{"formula": "Mn5Ge3", "sg": "P63/mcm", "xc": "r2SCAN", "unit cell volume (Z = 2) [Å³]": 224.0}
{"formula": "Mg₂Pd₃Zn", "sg": "P4/mmm", "xc": "HSE06", "unit cell volume (6 atoms) [Å³]": 91.37}
{"formula": "TiNbO4", "sg": "I-4m2", "xc": "PBEsol", "unit cell volume [Å³]": 145.2, "number of formula units Z": 2}
{"formula": "LuYIr₆B₂C₂", "sg": "P6̄m2", "xc": "RPBE", "unit cell volume (Z = 1) [Å³]": 161.9, "volume per atom [Å³]": 13.49}